Computed values

r2SCAN predicts that Ga16Ru7Sc6 in Fm-3m, No. 225 has a C11 of 172 GPa, a C12 of 112 GPa and a C44 of 98.0 GPa.

r2SCAN predicts that Sr3V3Sb2O14 in P-1 has a V/N of 14.7 A^3/atom.

PBEsol gives Ca2O6RuSc in C2/m, No. 12 (remark: doubtful: differences from other cells or methods may come from unequal k-meshes, smearings or other settings) a largest local spin magnetic moment μ_spin of 1.442 μ_B.

r2SCAN+rVV10 predicts that AgBr5CsPu in C2/c, No. 15 has an electron effective mass m* of 28.00 m_e.